Q: What does r2SCAN give for the 121Sb Mössbauer spectrum of NaSbF6 (Fm-3m)?
A: The isomer shift against InSb (Sb) is 10.35 mm/s and the quadrupole coupling (Sb) is 0.00 mm/s.

Task: estimate the Eliashberg theory (on r2SCAN's linear response, with PBEsol's spin-orbit correction) result for Y₃SnB (No. 221) (spin-orbit: if heavy).
Answer: superconducting temperature by isotropic Eliashberg theory in r2SCAN, with any correction for spin-orbit coupling 0.0 K, superconducting temperature by anisotropic Eliashberg theory in r2SCAN, with any correction for spin-orbit coupling 0.0 K, electron-phonon coupling λ in r2SCAN, with any correction for spin-orbit coupling 0.22, logarithmic mean energy of the phonons that couple in r2SCAN, with any correction for spin-orbit coupling 19.1 meV, Sommerfeld coefficient γ in r2SCAN, with any correction for spin-orbit coupling 3.88 mJ/(mol K²) and product of λ and the phonons' mean square energy in r2SCAN, with any correction for spin-orbit coupling 238 meV²

Task: estimate the r2SCAN result for BiTiRuO₆ (No. 149).
Answer: hole mass (in the ab plane) 0.63 m_e and hole mass (along c) 0.61 m_e

Q: What does r2SCAN+U give for Bi₂V₃(PO₄)₆ (No. 1)?
A: The shear modulus is 34.9 GPa, the Young's modulus is 89.5 GPa, the Poisson ratio is 0.28, the density is 4.14 g/cm³, the hydrostatic bulk modulus is 67.7 GPa and the universal anisotropy index is 0.68.